Q: What does r²SCAN+rVV10 give for Rb2ZrAs2S6 in P-3 (at 300 K)?
A: The cubic-to-harmonic force ratio in percent at classical thermal displacements is 20, the 100 × τ_4ph⁻¹/τ_total⁻¹ for heat-carrying modes is 17 and the coherence contribution to lattice thermal conductivity in percent is 19.

Q: What does r2SCAN give for SrDy2S4 in Pnma (at 600 K)?
A: The cubic-to-harmonic force ratio in percent at classical thermal displacements is 25, the 100 × τ_4ph⁻¹/τ_total⁻¹ for heat-carrying modes is 14 and the coherence contribution to lattice thermal conductivity in percent is 20.